Calculated properties

r2SCAN+rVV10 run on Tl3Pu2HfS6 [C2/m] finished: hull distance = 47 meV/atom, atomisation energy per atom = 4.74 eV per atom, electronic DOS g(E_F) = 0.50 per eV per atom, γ_bare = 14.2 mJ/(mol K²), ρ_calc = 8.01 g/cm^3, ΔE_f with SOC = -1.387 eV per atom
r2SCAN+rVV10 run on YPSe₂S₂ [P-1] finished: constant-volume heat capacity at 50 K = 41.4 J/(mol K), constant-volume heat capacity at 100 K = 82.8 J/(mol K), constant-volume heat capacity at 200 K = 118.8 J/(mol K), constant-volume heat capacity at 298 K = 132.6 J/(mol K), constant-volume heat capacity at 600 K = 144.6 J/(mol K), constant-volume heat capacity at 1000 K = 147.6 J/(mol K)
PBEsol+DMFT run on TaVMoRu [P4mm] finished: electronic specific-heat coefficient γ = 4.512 mJ/(mol K²)
PBEsol+DMFT run on Sc₄FeCo₃ [Fmmm] finished: electronic specific-heat coefficient γ = 12.656 mJ/(mol K²)
DFT-r2SCAN run on Cu₂Au₄Zn₃ [C2/m] finished: hull distance = 15 meV/atom, atomisation energy per atom = 3.03 eV per atom, electronic DOS g(E_F) = 0.27 per eV per atom, γ_bare = 5.76 mJ/(mol K²), ρ_calc = 13.71 g/cm^3, ΔE_f with SOC = -0.171 eV per atom
DFT-r2SCAN run on Y2Pd2In [P4/mbm] finished: hull distance = 0.0 meV/atom, atomisation energy per atom = 4.69 eV per atom, electronic DOS g(E_F) = 0.51 per eV per atom, γ_bare = 6.05 mJ/(mol K²), ρ_calc = 7.63 g/cm^3
DFT-r2SCAN run on MnPd₃Ag₂ [Cmmm] finished: hull distance = 22 meV/atom, atomisation energy per atom = 3.79 eV per atom, electronic DOS g(E_F) = 0.20 per eV per atom, γ_bare = 2.82 mJ/(mol K²), ρ_calc = 10.43 g/cm^3
DFT-r2SCAN run on Sr2ZnPtO6 [R-3] finished: constant-volume heat capacity at 50 K = 48 J/(mol K), constant-volume heat capacity at 100 K = 109 J/(mol K), constant-volume heat capacity at 200 K = 177 J/(mol K), constant-volume heat capacity at 298 K = 208 J/(mol K), constant-volume heat capacity at 600 K = 237 J/(mol K), constant-volume heat capacity at 1000 K = 245 J/(mol K)
PBEsol+DMFT run on V2MoSe6 [C2/m] finished: electronic specific-heat coefficient γ = 9.045 mJ/(mol K²)
DFT-r2SCAN run on SnNbS₂ [P6₃/mmc] finished: constant-volume heat capacity at 50 K = 26.8 J/(mol K), constant-volume heat capacity at 100 K = 50.8 J/(mol K), constant-volume heat capacity at 200 K = 78.8 J/(mol K), constant-volume heat capacity at 298 K = 89.2 J/(mol K), constant-volume heat capacity at 600 K = 96.8 J/(mol K), constant-volume heat capacity at 1000 K = 98.8 J/(mol K)
DFT-r2SCAN run on Sc₆Co₂Si [Immm] finished: hull distance = 37 meV/atom, atomisation energy per atom = 4.59 eV per atom, electronic DOS g(E_F) = 0.45 per eV per atom, γ_bare = 9.45 mJ/(mol K²), ρ_calc = 4.04 g/cm^3
DFT-r2SCAN run on UFe₂Ge₂ [I4/mmm] finished: lattice vibrational entropy at 50 K = 26.5 J/(mol K), lattice vibrational entropy at 100 K = 69.0 J/(mol K), lattice vibrational entropy at 200 K = 136.5 J/(mol K), lattice vibrational entropy at 298 K = 182.0 J/(mol K), lattice vibrational entropy at 600 K = 266.5 J/(mol K), lattice vibrational entropy at 1000 K = 329.5 J/(mol K)
r2SCAN, harmonic, at constant volume run on orthorhombic perovskite sodium antimonate (NaSbO3) finished: harmonic heat capacity C_V at 298 K (r2SCAN) = 96.0 J/(mol K)
r2SCAN+rVV10 run on a-Hf₀.₇₁Al₀.₂₂Ti₀.₀₇Ox (remark: a learned potential made the glass) finished: vibrational entropy at 300 K = 2.26 k_B per atom, zero-point vibrational energy (ZPVE) = 72.6 meV/atom
DFT-r2SCAN run on Ba₂MgAg₄Sn₃ [P-4m2] finished: hull distance = 51 meV/atom, atomisation energy per atom = 3.10 eV per atom, electronic DOS g(E_F) = 0.40 per eV per atom, γ_bare = 9.4 mJ/(mol K²), ρ_calc = 6.79 g/cm^3, ΔE_f with SOC = -0.399 eV per atom
DFT-r2SCAN run on ordered Mg₀.₄Zn₀.₆Se₀.₂S₀.₈ [I-4m2] finished: lattice vibrational entropy at 50 K = 6.4 J/(mol K), lattice vibrational entropy at 100 K = 18.8 J/(mol K), lattice vibrational entropy at 200 K = 41.8 J/(mol K), lattice vibrational entropy at 298 K = 58.8 J/(mol K), lattice vibrational entropy at 600 K = 91.8 J/(mol K), lattice vibrational entropy at 1000 K = 116.8 J/(mol K)
DFT-r2SCAN run on Sr₂AgAu₇ [P-4m2] finished: hull distance = 51 meV/atom, atomisation energy per atom = 3.52 eV per atom, electronic DOS g(E_F) = 0.39 per eV per atom, γ_bare = 9.2 mJ/(mol K²), ρ_calc = 12.22 g/cm^3, ΔE_f with SOC = -0.477 eV per atom
PBEsol+DMFT run on Nb₂Sn₃SSe₉ [P3m1] finished: electronic specific-heat coefficient γ = 17.79 mJ/(mol K²)
r2SCAN, quasi-harmonic to first order, at constant pressure, with the electrons' part, if any run on Ta₃V₃C [I4₁/amd] finished: r2SCAN isobaric heat capacity at 300 K = 158.2 J/(mol K)
DFT-r2SCAN run on Ca₆AgSi₂ [Immm] finished: hull distance = 91 meV/atom, atomisation energy per atom = 3.09 eV per atom, electronic DOS g(E_F) = 0.39 per eV per atom, γ_bare = 8.28 mJ/(mol K²), ρ_calc = 2.54 g/cm^3
DFT-r2SCAN run on CaPtZn11 [C2/m] finished: hull distance = 39 meV/atom, atomisation energy per atom = 2.11 eV per atom, electronic DOS g(E_F) = 0.30 per eV per atom, γ_bare = 9.2 mJ/(mol K²), ρ_calc = 7.88 g/cm^3, ΔE_f with SOC = -0.259 eV per atom
r2SCAN+rVV10, harmonic run on CaLa₂GeO₆ [R-3] finished: edge wavenumber ratio ν_high/ν_low for the first gap in the r2SCAN lattice vibration spectrum (1 in the absence of a gap) = 1.13, ZPVE (r²SCAN) = 60.2 meV/atom, harmonic vibrational entropy at 298 K from r2SCAN = 219 J/(mol K)
PET-OMAD-S (machine-learned potential) run on Sc₂PSe [P4/mmm] finished: entropy at 298.15 K = 108.76 J/(mol K)
DFT-r2SCAN run on Ag₄S₂F [Cmcm] finished: hull distance = 29 meV/atom, atomisation energy per atom = 3.01 eV per atom, electronic DOS g(E_F) = 0.23 per eV per atom, γ_bare = 3.78 mJ/(mol K²), ρ_calc = 6.86 g/cm^3
r2SCAN+U run on FeRuO4 [I41md] finished: lattice vibrational entropy at 50 K = 3.6 J/(mol K), lattice vibrational entropy at 100 K = 19.2 J/(mol K), lattice vibrational entropy at 200 K = 61.2 J/(mol K), lattice vibrational entropy at 298 K = 100.8 J/(mol K), lattice vibrational entropy at 600 K = 189.6 J/(mol K), lattice vibrational entropy at 1000 K = 262.2 J/(mol K)
PBEsol+DMFT run on ordered CrW₀.₅Mo₀.₅N₂ [P-6m2], (11-20) surface plane, 4.2 Å film finished: electronic specific-heat coefficient γ = 10.084 mJ/(mol K²)
PBEsol+DMFT run on CrAl₂ScN [P4/mmm], on the lattice of CrFe2ScN finished: electronic specific-heat coefficient γ = 12.835 mJ/(mol K²)
DFT-r2SCAN run on Zr₅Sn₂Si₂ [Cmce] finished: hull distance = 64 meV/atom, atomisation energy per atom = 5.69 eV per atom, electronic DOS g(E_F) = 0.59 per eV per atom, γ_bare = 12.51 mJ/(mol K²), ρ_calc = 6.60 g/cm^3, ΔE_f with SOC = -0.771 eV per atom
DFT-r2SCAN run on LaRhPtIn [P-6m2] finished: hull distance = 63 meV/atom, atomisation energy per atom = 5.21 eV per atom, electronic DOS g(E_F) = 0.50 per eV per atom, γ_bare = 4.76 mJ/(mol K²), ρ_calc = 10.64 g/cm^3, ΔE_f with SOC = -0.826 eV per atom
r2SCAN+rVV10 run on Nb₃Se₂ [I4/mmm] finished: hull distance = 22 meV/atom, atomisation energy per atom = 5.87 eV per atom, electronic DOS g(E_F) = 0.37 per eV per atom, γ_bare = 4.40 mJ/(mol K²), ρ_calc = 7.42 g/cm^3
DFT-r2SCAN run on Y₃Ru₃Zn [Cmcm] finished: hull distance = 15 meV/atom, atomisation energy per atom = 5.02 eV per atom, electronic DOS g(E_F) = 0.61 per eV per atom, γ_bare = 10.08 mJ/(mol K²), ρ_calc = 7.30 g/cm^3
PBEsol+DMFT run on ordered Ba₀.₅Sr₀.₅Pd₂Sn₂ [P-1] finished: electronic specific-heat coefficient γ = 5.340 mJ/(mol K²)